Simulation summary

Q: What does TASK give for cubic intermetallic LiHfPtGa (space group F-43m)?
A: The hole mass (harmonic mean over directions) is 0.532 m_e.

Q: What does DFT (PBEsol) give for K2InGaS4 (space group P1) (2 + 2 superlattice) (remark: doubtful: the cells may differ in a second way, such as a distortion that only some of them made, so their differences needn't come from the stated change)?
A: The hole mass (harmonic mean over directions) is 0.956 m_e.

Task: estimate the GFN1-xTB (tight binding) result for orthorhombic Si2CN4 (space group Aea2) (-3% biaxial strain in the (010) plane).
Answer: hole mass (harmonic mean over directions) 2.663 m_e, energy relative to the unstrained cell 14.12 meV/atom and mean in-plane stress, positive in tension -5.261 GPa

Task: estimate the rVV10 result for Tl3SCl (space group C2/m).
Answer: hole mass (harmonic mean over directions) 0.474 m_e, shear modulus (Hill average) 6.27 GPa, Young's modulus (Hill average) 17.26 GPa, Poisson's ratio (Hill average) 0.376 and longitudinal speed of sound in a polycrystal 2.087 km/s

Task: estimate the r2SCAN+D3(BJ) result for trigonal Hf4SnS6Se4 (space group P3m1) (at 0.5 GPa).
Answer: hole mass (harmonic mean over directions) 0.348 m_e

Q: What does r2SCAN+D4 give for C13H12N2O2 (space group P-1) (+2.4% biaxial strain in the (001) plane)?
A: The hole mass (harmonic mean over directions) is 4.687 m_e, the energy relative to the unstrained cell is 0.306 meV/atom and the mean in-plane stress, positive in tension is 0.214 GPa.

Task: estimate the vdW-DF2 result for tetragonal strontium scandium oxide (Sr2Sc2O5) (space group P4/mmm) (-3% uniaxial strain along [100], other dimensions held).
Answer: hole mass (harmonic mean over directions) 1.243 m_e, energy relative to the unstrained cell 6.522 meV/atom and uniaxial stress, positive in tension -4.449 GPa

Task: estimate the DFT (LDA) result for tetragonal copper indium chloride (CuInCl4) (space group I-4) (remark: doubtful).
Answer: hole mass (harmonic mean over directions) 4.006 m_e